First-principles data

With r2SCAN, we obtain for Rh5PdPt6 (Immm) a formation energy of -0.02 eV/atom.

With HSE06, we obtain for Nd2ThO4Te (P4/mmm) a formation energy of -3.41 eV/atom.

Calculations on Sc2FeGa3 (P6_3/mmc) with r2SCAN yield a formation energy of -0.51 eV/atom.

Calculations on Sr2SnAgN (P4/mmm) with HSE06 yield a formation energy of -0.21 eV/atom.

Calculations on MnAlPb (Pnma) with HSE06 yield a formation energy of 0.17 eV/atom.

Calculations on YPdZnGe2 (I-4m2) with LDA yield a formation energy of -0.72 eV/atom.

With HSE06+D3(BJ), we obtain for VWSe3Te (P3m1) a formation energy of -0.62 eV/atom.

With r2SCAN, we obtain for WAl14 (P4_2/mnm) a formation energy of 0.03 eV/atom.

With r2SCAN, we obtain for MoIrGa (I4mm) a formation energy of -0.30 eV/atom.

With r2SCAN, we obtain for HfPd2Au6 (C2/m) a formation energy of -0.34 eV/atom.

With r²SCAN+rVV10, we obtain for ZrNbWO6(AsO4) (P42) a formation energy of -2.46 eV/atom.

Calculations on LaYSc2Au4In4 (C2/m) with HSE06 yield a formation energy of -0.73 eV/atom.

Calculations on YOs2Al2B (P4/mmm) with TM yield a formation energy of -0.48 eV/atom.

With AM05, we obtain for In6SbAs5 (Cm) (remark: doubtful: it includes the strain energy of another functional's geometry) a formation energy of -0.08 eV/atom.

Calculations on C36 TiCo2 with r2SCAN yield a formation energy of -0.22 eV/atom.

Calculations on Ta2MnRu (P4/mmm) with r2SCAN yield a formation energy of -0.26 eV/atom.

With r2SCAN, we obtain for BaSr2Ag3 (P4/mmm) a formation energy of -0.23 eV/atom.

Calculations on Eu2ZnGe2OS6 (P-42_1m) with optB86b-vdW yield a formation energy of -1.31 eV/atom.

With PBEsol, we obtain for VPd2Zn (P4/mmm) a formation energy of -0.39 eV/atom.

Calculations on Al3P2As (Imm2) with optB88-vdW yield a formation energy of -0.69 eV/atom.

Calculations on Ti4SiAsN2 (P-6m2) with r2SCAN yield a formation energy of -1.34 eV/atom.

With r2SCAN, we obtain for AgNi2AsO6 (R3) (ferromagnetic) a formation energy of -0.99 eV/atom.

With r2SCAN, we obtain for BaMgZn4Al2 (R-3m) a formation energy of -0.13 eV/atom.

Calculations on La2AgSe (Cmcm) with r²SCAN+rVV10 yield a formation energy of -1.22 eV/atom.

With r2SCAN, we obtain for LaRhGa2Si (Imm2) a formation energy of -0.76 eV/atom.

Calculations on Hf3Ru2Ni (I4/mmm) (I4/mmm order with 67% unlike pairs) with MS0 (remark: doubtful: it includes the strain energy of another functional's geometry) yield a formation energy of -0.68 eV/atom.

Calculations on YAl2Sn (P4/mmm) with r2SCAN yield a formation energy of -0.38 eV/atom.

With r²SCAN+U, we obtain for CoGeF6 (R-3) a formation energy of -2.58 eV/atom.

With LDA, we obtain for Mg3NP (Pm-3m) a formation energy of -0.76 eV/atom.

With LAK, we obtain for BiSbV2O8 (P2) (remark: doubtful: it includes the strain energy of another functional's geometry) a formation energy of -2.16 eV/atom.

With PET-OMAD-S (machine-learned potential), we obtain for MgBeHg2S4 (I-42m) a formation energy of -0.70 eV/atom.

Calculations on SrCu2Ga3 (Cmcm) with r2SCAN yield a formation energy of -0.37 eV/atom.